Computed values

Task: estimate the HSE06+SOC result for holes in Ge₂MgSe₃ (#71).
Answer: Seebeck coefficient α for a doping density of 1e+18/cm³ at 900 K 469 μV K⁻¹, Seebeck coefficient α for a doping density of 1e+19/cm³ at 900 K 348 μV K⁻¹, Seebeck coefficient α for a doping density of 1e+20/cm³ at 900 K 179 μV K⁻¹ and Seebeck coefficient α for a doping density of 1e+21/cm³ at 900 K 94 μV K⁻¹

Task: estimate the r2SCAN+SOC result for electrons in AlInSrTe₄ (#125) (remark: The undoped crystal's own electrons and holes change the coefficient by 10 μV/K or more up to 10¹⁸ per cm³ at 900 K, and the second set's often at heavier doping and lower temperature too. Those values hang on the gap, and on giving electrons and holes the same relaxation time. r2SCAN usually makes a gap too narrow. HSE06 gives these bands a gap of 1.27 eV).
Answer: Seebeck coefficient α for a doping density of 1e+18/cm³ at 900 K -489 μV K⁻¹, Seebeck coefficient α for a doping density of 1e+19/cm³ at 900 K -307 μV K⁻¹ and Seebeck coefficient α for a doping density of 1e+20/cm³ at 900 K -154 μV K⁻¹

Task: estimate the HSE06+SOC result for electrons in strontium nickelate (SrNiO₃) (#186).
Answer: Seebeck coefficient α for a doping density of 1e+18/cm³ at 900 K -835 μV K⁻¹, Seebeck coefficient α for a doping density of 1e+19/cm³ at 900 K -637 μV K⁻¹, Seebeck coefficient α for a doping density of 1e+20/cm³ at 900 K -439 μV K⁻¹ and Seebeck coefficient α for a doping density of 1e+21/cm³ at 900 K -243 μV K⁻¹

Task: estimate the HSE06+SOC result for holes in BiCuS₄Sn (#74).
Answer: Seebeck coefficient α for a doping density of 1e+18/cm³ at 900 K -112 μV K⁻¹, Seebeck coefficient α for a doping density of 1e+19/cm³ at 900 K -49 μV K⁻¹, Seebeck coefficient α for a doping density of 1e+20/cm³ at 900 K 274 μV K⁻¹ and Seebeck coefficient α for a doping density of 1e+21/cm³ at 900 K 151 μV K⁻¹

Q: What does hybrid DFT (HSE06) give for electrons in DyIS (#59)?
A: The Seebeck coefficient α for a doping density of 1e+18/cm³ at 900 K is -792 μV K⁻¹, the Seebeck coefficient α for a doping density of 1e+19/cm³ at 900 K is -593 μV K⁻¹, the Seebeck coefficient α for a doping density of 1e+20/cm³ at 900 K is -396 μV K⁻¹ and the Seebeck coefficient α for a doping density of 1e+21/cm³ at 900 K is -202 μV K⁻¹.

Q: What does HSE06+SOC give for holes in O₁₂Sc₆W (#148)?
A: The Seebeck coefficient α for a doping density of 1e+18/cm³ at 900 K is 823 μV K⁻¹, the Seebeck coefficient α for a doping density of 1e+19/cm³ at 900 K is 625 μV K⁻¹, the Seebeck coefficient α for a doping density of 1e+20/cm³ at 900 K is 427 μV K⁻¹ and the Seebeck coefficient α for a doping density of 1e+21/cm³ at 900 K is 235 μV K⁻¹.

Q: What does r2SCAN+SOC give for holes in La2SiO4(CN2) (P21/c)?
A: The Seebeck coefficient α for a doping density of 1e+18/cm³ at 900 K is 800 μV K⁻¹, the Seebeck coefficient α for a doping density of 1e+19/cm³ at 900 K is 602 μV K⁻¹, the Seebeck coefficient α for a doping density of 1e+20/cm³ at 900 K is 404 μV K⁻¹ and the Seebeck coefficient α for a doping density of 1e+21/cm³ at 900 K is 208 μV K⁻¹.

Task: estimate the HSE06+SOC result for holes in rhombohedral tungsten disulphide.
Answer: Seebeck coefficient α for a doping density of 1e+18/cm³ at 900 K 580 μV K⁻¹, Seebeck coefficient α for a doping density of 1e+19/cm³ at 900 K 383 μV K⁻¹, Seebeck coefficient α for a doping density of 1e+20/cm³ at 900 K 198 μV K⁻¹ and Seebeck coefficient α for a doping density of 1e+21/cm³ at 900 K 86 μV K⁻¹

Task: estimate the HSE06+SOC result for electrons in SrTaAsO6 (P312).
Answer: Seebeck coefficient α for a doping density of 1e+18/cm³ at 900 K -604 μV K⁻¹, Seebeck coefficient α for a doping density of 1e+19/cm³ at 900 K -406 μV K⁻¹, Seebeck coefficient α for a doping density of 1e+20/cm³ at 900 K -218 μV K⁻¹ and Seebeck coefficient α for a doping density of 1e+21/cm³ at 900 K -75 μV K⁻¹

Q: What does r2SCAN+SOC give for holes in TaNiP (Pnma) (remark: The undoped crystal's own electrons and holes change the coefficient by 10 μV/K or more up to 10²¹ per cm³ at 300 K, up to 10²¹ at 600 K and up to 10²¹ at 900 K, and the second set's often at heavier doping and lower temperature too. Those values hang on the overlap, and on giving electrons and holes the same relaxation time. r2SCAN can close a real gap. HSE06 gives these bands no gap)?
A: The Seebeck coefficient α for a doping density of 1e+18/cm³ at 900 K is 5 μV K⁻¹, the Seebeck coefficient α for a doping density of 1e+19/cm³ at 900 K is 5 μV K⁻¹, the Seebeck coefficient α for a doping density of 1e+20/cm³ at 900 K is 9 μV K⁻¹ and the Seebeck coefficient α for a doping density of 1e+21/cm³ at 900 K is 41 μV K⁻¹.

Q: What does r2SCAN+SOC give for holes in F₆O₆Sb₄Zn₃ (#217)?
A: The Seebeck coefficient α for a doping density of 1e+18/cm³ at 900 K is 812 μV K⁻¹, the Seebeck coefficient α for a doping density of 1e+19/cm³ at 900 K is 614 μV K⁻¹, the Seebeck coefficient α for a doping density of 1e+20/cm³ at 900 K is 416 μV K⁻¹ and the Seebeck coefficient α for a doping density of 1e+21/cm³ at 900 K is 217 μV K⁻¹.

Q: What does HSE06+SOC give for holes in CsLiF2 (C2/c) (remark: The holes are so heavy that they may hop rather than move in bands, which the calculation assumes)?
A: The Seebeck coefficient α for a doping density of 1e+18/cm³ at 900 K is 914 μV K⁻¹, the Seebeck coefficient α for a doping density of 1e+19/cm³ at 900 K is 716 μV K⁻¹, the Seebeck coefficient α for a doping density of 1e+20/cm³ at 900 K is 517 μV K⁻¹ and the Seebeck coefficient α for a doping density of 1e+21/cm³ at 900 K is 320 μV K⁻¹.

Q: What does HSE06+SOC give for holes in GaAl2Sb3 (Cc)?
A: The Seebeck coefficient α for a doping density of 1e+18/cm³ at 900 K is 575 μV K⁻¹, the Seebeck coefficient α for a doping density of 1e+19/cm³ at 900 K is 379 μV K⁻¹, the Seebeck coefficient α for a doping density of 1e+20/cm³ at 900 K is 197 μV K⁻¹ and the Seebeck coefficient α for a doping density of 1e+21/cm³ at 900 K is 77 μV K⁻¹.

Task: estimate the r2SCAN+SOC result for electrons in Ta2O5 (C2).
Answer: Seebeck coefficient α for a doping density of 1e+18/cm³ at 900 K -757 μV K⁻¹, Seebeck coefficient α for a doping density of 1e+19/cm³ at 900 K -559 μV K⁻¹, Seebeck coefficient α for a doping density of 1e+20/cm³ at 900 K -363 μV K⁻¹ and Seebeck coefficient α for a doping density of 1e+21/cm³ at 900 K -182 μV K⁻¹

Task: estimate the r2SCAN+SOC result for holes in As₂CaMgSr (#36).
Answer: Seebeck coefficient α for a doping density of 1e+18/cm³ at 900 K 586 μV K⁻¹, Seebeck coefficient α for a doping density of 1e+19/cm³ at 900 K 390 μV K⁻¹, Seebeck coefficient α for a doping density of 1e+20/cm³ at 900 K 210 μV K⁻¹ and Seebeck coefficient α for a doping density of 1e+21/cm³ at 900 K 93 μV K⁻¹

Task: estimate the r2SCAN+SOC result for electrons in Ru2TiSi (Fm-3m) (remark: The undoped crystal's own electrons and holes change the coefficient by 10 μV/K or more up to 10¹⁹ per cm³ at 300 K, up to 10²⁰ at 600 K and up to 10²⁰ at 900 K, and the second set's often at heavier doping and lower temperature too. Those values, of which some even have their sign reversed, hang on the gap, and on giving electrons and holes the same relaxation time. HSE06 gives these bands a gap of 0.71 eV).
Answer: Seebeck coefficient α for a doping density of 1e+18/cm³ at 900 K 38 μV K⁻¹, Seebeck coefficient α for a doping density of 1e+19/cm³ at 900 K 17 μV K⁻¹, Seebeck coefficient α for a doping density of 1e+20/cm³ at 900 K -134 μV K⁻¹ and Seebeck coefficient α for a doping density of 1e+21/cm³ at 900 K -106 μV K⁻¹